Simulation summary

HSE06 hybrid DFT predicts that the (100) NiMnO₂F₂ surface in P2/c (top layer half a layer of F, then half a layer of Ni, half a layer of F and O, from the bulk band edges) has an E_vac − E_VBM of 9.18 eV.
r2SCAN meta-GGA predicts that the (110) ordered GaSb₀.₁₂₅As₀.₈₇₅ surface in F4̄3m (top layer Ga₄As₄, then Ga₄SbAs₃, from the bulk band edges) has an E_vac − E_VBM of 4.96 eV.
HSE06 hybrid DFT predicts that the (100) alpha-Ca₃Al₂N₄ surface (top layer Ca, then N, from the bulk band edges) has an E_vac − E_VBM of 4.15 eV.
r2SCAN meta-GGA gives the (001) Ti₂Pt₂GaBi surface in I4̄2d (top layer half a layer of Pt, then Ti, from the bulk band edges) an E_vac − E_VBM of 4.60 eV.
HSE06 hybrid DFT gives the (101) CaNiP₂O₇ surface in P1̄ (top layer O, then Ni, from the bulk band edges) an E_vac − E_VBM of 8.74 eV.
HSE06 hybrid DFT predicts that the (112̄0) CsCaSbCl₆ surface in P312 (14.0 Å thick) has an E_vac − E_VBM of 7.24 eV.
r2SCAN+rVV10 predicts that the (201) Cd₄TlBiAs₄ surface in P2/m has an E_vac − E_VBM of 4.36 eV.
HSE06 hybrid DFT predicts that the (10-10) surface of 2H-BaNiO3 in P63/mmc (ending in Ba over O, from the bulk band edges) has an E_vac − E_VBM of 5.21 eV.
r2SCAN+rVV10 gives the (010) SiNF surface in Pmn2₁ an E_vac − E_VBM of 8.50 eV.
HSE06 hybrid DFT gives the (110) CuCr₂O₄ surface in I4₁/amd (top layer Cu, then 2 O, from the bulk band edges) an E_vac − E_VBM of 6.48 eV.
r2SCAN meta-GGA predicts that the (001) Sr₂TmTaO₆ surface in P2₁/c (top layer O, then 2 Sr, from the bulk band edges) (remark: 4f levels left out) has an E_vac − E_VBM of 4.52 eV.
r2SCAN meta-GGA predicts that the (0001) α-Ge₃N₄ surface (top layer 3 N, then 3 Ge, from the bulk band edges) has an E_vac − E_VBM of 6.78 eV.
r2SCAN+rVV10 gives the (101) surface of HgBeTe2 in I-42d (ending in half a plane of Te over Hg, from the bulk band edges) an E_vac − E_VBM of 5.48 eV.
HSE06 hybrid DFT predicts that the (101) ZrGeO₄ surface in I4₁/amd (top layer Zr, then 2 O, from the bulk band edges) has an E_vac − E_VBM of 7.47 eV.
r2SCAN meta-GGA predicts that the (101) FeAl₃ surface in P4₂/mnm (top layer Al, then Al and Al, from the bulk band edges) has an E_vac − E_VBM of 4.05 eV.
rMS-RPBEl gives the (11-20) surface of SnHgS2 in R-3m (7.3 Å film) an E_vac − E_VBM of 5.49 eV.
r2SCAN meta-GGA predicts that the (110) surface of K2InSb in Pbcm has an E_vac − E_VBM of 2.36 eV.
r2SCAN+U predicts that the (100) surface of VO2 in Pca21 (ending in O over O and V, from the bulk band edges) has an E_vac − E_VBM of 7.48 eV.
HSE06+D3 gives a two-dimensional crystal of ScI₃ in R3̄ (2 layers thick) an E_vac − E_VBM of 6.90 eV.
HSE06 hybrid DFT gives a two-dimensional crystal of Sn₂HfS₆ an E_vac − E_VBM of 7.30 eV.
r2SCAN+rVV10 predicts that the (001) surface of Hg3ZnTe4 in I-42m has an E_vac − E_VBM of 5.29 eV.
r2SCAN meta-GGA predicts that the (100) ordered ZnSe₀.₇₅S₀.₂₅ surface in P4̄3m (top layer half a layer of Zn, then SeS, from the bulk band edges) has an E_vac − E_VBM of 5.66 eV.
r2SCAN meta-GGA predicts that the (112̄) La₂Ti₂SiO₉ surface in C2/m (top layer O, then O and 2 O, from the bulk band edges) has an E_vac − E_VBM of 6.76 eV.
HSE06 hybrid DFT gives the (001) surface of RbGd2CuSe4 in Cmcm (ending in Se over Gd, from the bulk band edges) an E_vac − E_VBM of 5.50 eV.